{"compound": "monoclinic Cd₂MgCl₆", "space_group": "C2/m, #12", "method": "DFT-LDA", "unit cell volume (18 atoms) [Å³]": 406.2}
{"compound": "trigonal Ti₂S", "space_group": "P3̄m1, #164", "method": "PET-MAD-S 1.6 (machine-learned potential)", "unit cell volume [Å³]": 48.30, "number of formula units Z": 1, "volume per atom [Å³]": 16.10}
{"compound": "LaAuSbBi", "space_group": "Pmm2", "method": "r2SCAN meta-GGA", "unit cell volume (Z = 2) [Å³]": 218.6, "volume per atom [Å³]": 27.33}
{"compound": "hexagonal RbGeBi", "space_group": "P6₃mc, #186", "method": "DFT (PBEsol)", "unit cell volume (Z = 2) [Å³]": 211.8, "volume per atom [Å³]": 35.30}
{"compound": "RaAgSF", "space_group": "P4/nmm", "method": "r2SCAN meta-GGA", "unit cell volume [Å³]": 179.0, "number of atoms in the cell": 8}
{"compound": "orthorhombic CuLuEuTe₃", "space_group": "Cmcm, #63", "method": "r2SCAN+rVV10", "unit cell volume (24 atoms) [Å³]": 669.4}
{"compound": "orthorhombic RuHfTe₄", "space_group": "Pnma, #62", "method": "r2SCAN+rVV10", "unit cell volume [Å³]": 634.8, "number of atoms in the cell": 24, "volume per atom [Å³]": 26.45}
{"compound": "tetragonal Ag₂TeBr₄I₂", "space_group": "I4/m, #87", "method": "MACE-MPA-0 (machine-learned potential)", "unit cell volume (18 atoms) [Å³]": 686.5}
{"compound": "orthorhombic GaIn₃Se₄", "space_group": "Cmmm, #65", "method": "r2SCAN meta-GGA", "unit cell volume (16 atoms) [Å³]": 391.5}
{"compound": "Pb2ZrTiO6", "space_group": "P4/mmm", "method": "SevenNet-0 (machine-learned potential)", "unit cell volume [Å³]": 137.0, "number of atoms in the cell": 10, "volume per atom [Å³]": 13.70}
{"compound": "trigonal Hg₅MgSe₃Te₃", "space_group": "P3m1, #156", "method": "PBE+D3(BJ)", "unit cell volume (Z = 1) [Å³]": 386.9}
{"compound": "monoclinic Sn₂CdMgO₆", "space_group": "Pm, #6", "method": "HSE06 hybrid DFT", "unit cell volume [Å³]": 141.1, "number of atoms in the cell": 10}
{"compound": "Cs2AgAuTiS4", "space_group": "C222", "method": "r2SCAN meta-GGA", "unit cell volume (Z = 2) [Å³]": 501.9}
{"compound": "trigonal Pt₂RhGe₂", "space_group": "P3̄m1, #164", "method": "HSE06 hybrid DFT", "unit cell volume [Å³]": 81.98, "number of atoms in the cell": 5, "volume per atom [Å³]": 16.40}
{"compound": "DyCuAl", "space_group": "P-62m", "method": "PET-OMat-S (machine-learned potential)", "unit cell volume (Z = 3) [Å³]": 171.3, "volume per atom [Å³]": 19.03}
{"compound": "hexagonal Nb₃N₄", "space_group": "P6₃/m, #176", "method": "r2SCAN meta-GGA", "unit cell volume (14 atoms) [Å³]": 187.3}
{"compound": "BaRh2GeAs", "space_group": "I4mm", "method": "MACE-MPA-0 (machine-learned potential)", "unit cell volume (10 atoms) [Å³]": 220.8}
{"compound": "hexagonal CuY₃SiS₇", "space_group": "P6₃, #173", "method": "HSEsol", "unit cell volume [Å³]": 465.1, "number of atoms in the cell": 24, "volume per atom [Å³]": 19.38}
{"compound": "cubic Hg₃Au", "space_group": "Pm3̄m, #221", "method": "DFT (PBEsol)", "unit cell volume [Å³]": 82.56, "number of formula units Z": 1}
{"compound": "monoclinic YIn₂BiTe₆", "space_group": "Cm, #8", "method": "r2SCAN+D3(BJ)", "unit cell volume (20 atoms) [Å³]": 673.9, "volume per atom [Å³]": 33.70}
{"compound": "HfVW", "space_group": "P4/nmm", "method": "MACE-MPA-0 (machine-learned potential)", "unit cell volume (6 atoms) [Å³]": 103.0}
{"compound": "rhombohedral CdNa₄Sb₂", "space_group": "R3̄m, #166", "method": "r2SCAN+rVV10", "unit cell volume (hexagonal axes, 21 atoms) [Å³]": 699.7}
{"compound": "orthorhombic Al₄NiCa", "space_group": "Cmcm, #63", "method": "r2SCAN meta-GGA", "unit cell volume (Z = 4) [Å³]": 418.6}
{"compound": "rhombohedral Mo₂TaN₃", "space_group": "R32, #155", "method": "r2SCAN meta-GGA", "unit cell volume (hexagonal axes) [Å³]": 185.8, "number of atoms in the cell": 18, "volume per atom [Å³]": 10.32}